Computed values

triclinic As2Se2Cl (P-1, #2) | r2SCAN+rVV10 | avg. Bader charge (As): 0.62 e | avg. Bader charge (Se): -0.37 e | avg. Bader charge (Cl): -0.50 e
CaMg4In15 (P4/mmm) | r2SCAN meta-GGA | avg. Bader charge (Ca): 1.31 e | avg. Bader charge (Mg): 1.45 e | avg. Bader charge (In): -0.47 e
Ca3MgBr6Cl2 (C2/m) | r2SCAN+rVV10 | avg. Bader charge (Ca): 1.58 e | avg. Bader charge (Mg): 1.72 e | avg. Bader charge (Br): -0.81 e | avg. Bader charge (Cl): -0.82 e
Cs2HfBrCl5 (I4mm) | r2SCAN+rVV10 | avg. Bader charge (Cs): 0.88 e | avg. Bader charge (Hf): 2.47 e | avg. Bader charge (Br): -0.67 e | avg. Bader charge (Cl): -0.71 e
orthorhombic cerium (Cmcm, #63) | r2SCAN meta-GGA | avg. Bader charge (Ce): 0.00 e
monoclinic Ba3Ir2Ga (P2_1/c, #14) | r2SCAN meta-GGA | avg. Bader charge (Ba): 1.12 e | avg. Bader charge (Ir): -1.52 e | avg. Bader charge (Ga): -0.33 e
monoclinic cadmium thiogermanate (Cc, #9) | r2SCAN meta-GGA | avg. Bader charge (Cd): 0.97 e | avg. Bader charge (Ge): 1.45 e | avg. Bader charge (S): -0.89 e
cubic TiFePdGa (F-43m, #216) | r2SCAN meta-GGA | avg. Bader charge (Ti): 1.39 e | avg. Bader charge (Fe): -0.30 e | avg. Bader charge (Pd): -1.11 e | avg. Bader charge (Ga): 0.03 e
triclinic C26H30N8NiS4 (P-1, #2) | r2SCAN+rVV10 | avg. Bader charge (Ni): 0.53 e | avg. Bader charge (C): 0.32 e | avg. Bader charge (N): -1.29 e | avg. Bader charge (H): 0.07 e | avg. Bader charge (S): -0.16 e
C16H12CdN6S4 (P21/c) | r2SCAN+rVV10 | avg. Bader charge (Cd): 1.32 e | avg. Bader charge (C): 0.26 e | avg. Bader charge (N): -1.39 e | avg. Bader charge (H): 0.19 e | avg. Bader charge (S): 0.15 e
monoclinic K2TiH2F8 (P2_1/c, #14) | r2SCAN meta-GGA | avg. Bader charge (K): 0.92 e | avg. Bader charge (Ti): 2.54 e | avg. Bader charge (H): 0.75 e | avg. Bader charge (F): -0.73 e
orthorhombic RbAgH2Br4 (I222, #23) | r2SCAN+rVV10 | avg. Bader charge (Rb): 0.85 e | avg. Bader charge (Ag): 0.49 e | avg. Bader charge (H): 0.29 e | avg. Bader charge (Br): -0.48 e
monoclinic CsAsS (C2/m, #12) | r2SCAN+rVV10 | avg. Bader charge (Cs): 0.79 e | avg. Bader charge (As): 0.15 e | avg. Bader charge (S): -0.94 e
CsMnI3 (P63/mmc) | r2SCAN+U+rVV10 | avg. Bader charge (Cs): 0.85 e | avg. Bader charge (Mn): 1.21 e | avg. Bader charge (I): -0.69 e
Sr4Tl2N (I41/amd) | r2SCAN meta-GGA | avg. Bader charge (Sr): 1.29 e | avg. Bader charge (Tl): -1.56 e | avg. Bader charge (N): -2.04 e
monoclinic CsCaHgCl5 (C2/c, #15) | r2SCAN+rVV10 | avg. Bader charge (Cs): 0.88 e | avg. Bader charge (Ca): 1.60 e | avg. Bader charge (Hg): 0.91 e | avg. Bader charge (Cl): -0.68 e